Calculated properties

| Formula | Space group | Theory | ΔE_mix vs. Fd-3m Ge and Fd-3m Si [meV atom⁻¹] |
|---|---|---|---|
| ordered Si0.375Ge0.625 | P-43m | Tersoff (force field) | 7.829 |